Calculated properties

monoclinic TiRhMnS$_{4}$ in No. 8, evaluated at temperature T = 300 K by DFT-r2SCAN → median mean free path of heat-carrying phonons 15 nm, median speed of heat-carrying phonons 2.8 km s⁻¹, median phonon scattering time for heat-carrying modes 5.0 ps
tetragonal Y$_{2}$MnO$_{8}$As in No. 119, evaluated at temperature T = 600 K by r2SCAN+U → median mean free path of heat-carrying phonons 15 nm, median speed of heat-carrying phonons 3.5 km s⁻¹, median phonon scattering time for heat-carrying modes 4.0 ps
orthorhombic AlZnON in No. 29, evaluated at temperature T = 600 K by DFT-r2SCAN → median mean free path of heat-carrying phonons 14 nm, median speed of heat-carrying phonons 3.2 km s⁻¹, median phonon scattering time for heat-carrying modes 5.3 ps
monoclinic WMgCa$_{2}$O$_{6}$ in No. 14, evaluated at temperature T = 600 K by DFT-r2SCAN → median mean free path of heat-carrying phonons 15 nm, median speed of heat-carrying phonons 3.3 km s⁻¹, median phonon scattering time for heat-carrying modes 3.8 ps
monoclinic TaYbSr$_{2}$O$_{6}$ in No. 14, evaluated at temperature T = 600 K by DFT-r2SCAN → median mean free path of heat-carrying phonons 12 nm, median speed of heat-carrying phonons 2.7 km s⁻¹, median phonon scattering time for heat-carrying modes 4.5 ps
rhombohedral WZn$_{2}$MgO$_{6}$ in No. 146, evaluated at temperature T = 300 K by DFT-r2SCAN → median mean free path of heat-carrying phonons 22 nm, median speed of heat-carrying phonons 3.1 km s⁻¹, median phonon scattering time for heat-carrying modes 8.6 ps
Mg4TeSe2S in P-4m2, at 600 K by r2SCAN+rVV10 → median mean free path of heat-carrying phonons 24 nm, median speed of heat-carrying phonons 2.2 km s⁻¹, median phonon scattering time for heat-carrying modes 13 ps
Cu2ZnSiTe2Se2 in Fmm2, at 300 K by DFT-r2SCAN → median mean free path of heat-carrying phonons 110 nm, median speed of heat-carrying phonons 2.1 km s⁻¹, median phonon scattering time for heat-carrying modes 43 ps
Y6TeO12 in R-3, at 600 K by DFT-r2SCAN → median mean free path of heat-carrying phonons 19 nm, median speed of heat-carrying phonons 3.5 km s⁻¹, median phonon scattering time for heat-carrying modes 5.5 ps
monoclinic Al$_{2}$S$_{3}$ in No. 9, evaluated at temperature T = 600 K by DFT-r2SCAN → median mean free path of heat-carrying phonons 40 nm, median speed of heat-carrying phonons 3.1 km s⁻¹, median phonon scattering time for heat-carrying modes 12 ps
YbBr2 in Pbcn, at 300 K by r2SCAN+rVV10 → median mean free path of heat-carrying phonons 15 nm, median speed of heat-carrying phonons 1.2 km s⁻¹, median phonon scattering time for heat-carrying modes 12 ps
rhombohedral MoY$_{6}$O$_{12}$ in No. 148, evaluated at temperature T = 600 K by DFT-r2SCAN → median mean free path of heat-carrying phonons 14 nm, median speed of heat-carrying phonons 3.4 km s⁻¹, median phonon scattering time for heat-carrying modes 3.2 ps
tetragonal CeNF in No. 129, evaluated at temperature T = 600 K by DFT-r2SCAN → median mean free path of heat-carrying phonons 2.6 nm, median speed of heat-carrying phonons 3.1 km s⁻¹, median phonon scattering time for heat-carrying modes 1.2 ps
monoclinic Mg$_{2}$MnP$_{2}$O$_{8}$ in No. 14, evaluated at temperature T = 300 K by r2SCAN+U → median mean free path of heat-carrying phonons 26 nm, median speed of heat-carrying phonons 3.4 km s⁻¹, median phonon scattering time for heat-carrying modes 7.3 ps
hexagonal Sr$_{3}$Ba$_{3}$As$_{4}$P$_{2}$ in No. 189, evaluated at temperature T = 300 K by r2SCAN+rVV10 → median mean free path of heat-carrying phonons 27 nm, median speed of heat-carrying phonons 2.0 km s⁻¹, median phonon scattering time for heat-carrying modes 11 ps
Ca4MgSe5 in R-3m, at 300 K by r2SCAN+rVV10 → median mean free path of heat-carrying phonons 17 nm, median speed of heat-carrying phonons 2.4 km s⁻¹, median phonon scattering time for heat-carrying modes 7.7 ps
monoclinic TaMnO$_{4}$ in No. 12, evaluated at temperature T = 600 K by r2SCAN+U → median mean free path of heat-carrying phonons 18 nm, median speed of heat-carrying phonons 2.9 km s⁻¹, median phonon scattering time for heat-carrying modes 4.6 ps
rhombohedral Al$_{3}$CoO$_{6}$ in No. 146, evaluated at temperature T = 600 K by r2SCAN+U → median mean free path of heat-carrying phonons 25 nm, median speed of heat-carrying phonons 5.7 km s⁻¹, median phonon scattering time for heat-carrying modes 3.8 ps
monoclinic FeCoF$_{4}$ in No. 14, evaluated at temperature T = 300 K by r2SCAN+U → median mean free path of heat-carrying phonons 18 nm, median speed of heat-carrying phonons 2.9 km s⁻¹, median phonon scattering time for heat-carrying modes 5.3 ps
rhombohedral Pd$_{3}$Sr$_{2}$O$_{8}$ in No. 166, evaluated at temperature T = 600 K by DFT-r2SCAN → median mean free path of heat-carrying phonons 29 nm, median speed of heat-carrying phonons 2.9 km s⁻¹, median phonon scattering time for heat-carrying modes 8.8 ps
AlB2-type ScB2 in P6/mmm, at 300 K by DFT-r2SCAN → median mean free path of heat-carrying phonons 210 nm, median speed of heat-carrying phonons 6.5 km s⁻¹, median phonon scattering time for heat-carrying modes 30 ps
YCoF5 in C2/c, at 300 K by r2SCAN+U → median mean free path of heat-carrying phonons 6.4 nm, median speed of heat-carrying phonons 2.9 km s⁻¹, median phonon scattering time for heat-carrying modes 1.8 ps
cubic HfCa$_{6}$O$_{8}$ in No. 225, evaluated at temperature T = 300 K by DFT-r2SCAN → median mean free path of heat-carrying phonons 53 nm, median speed of heat-carrying phonons 3.9 km s⁻¹, median phonon scattering time for heat-carrying modes 12 ps
lacroixite (NaAl(PO4)F), 600 K by DFT-r2SCAN → median mean free path of heat-carrying phonons 2.7 nm, median speed of heat-carrying phonons 3.5 km s⁻¹, median phonon scattering time for heat-carrying modes 0.89 ps